Calculated properties

compound & space group & theory & density [g/cm³] & energy above competing phases [meV/atom] & cohesive energy [eV/atom] & states at Fermi level [per eV per atom] \\
\hline
RuRhP₂ & P2₁/m & DFT-r2SCAN & 8.03 & 32 & 5.33 & 0.18 \\